We ran r2SCAN+U on Np2O2Cl5 (space group #12) and found that its plasma frequency is 1.36 eV, its rms Fermi velocity is 4.25 ×10⁵ m/s, its resistivity times mean free path is 113 ×10⁻¹⁶ Ω m², its lowest plasma frequency is 0.12 eV, its highest plasma frequency is 2.35 eV and its resistivity times mean free path along best axis is 37.9 ×10⁻¹⁶ Ω m². When ScAlV2O6 (scandium aluminum vanadium oxide) (space group #1) is calculated with r2SCAN+U and HSE06, the largest shear thickness coupling k2 is 6.0 %, the largest clamped film e31f is 1.36 C/m² and the largest harvesting figure is 13.8 GPa.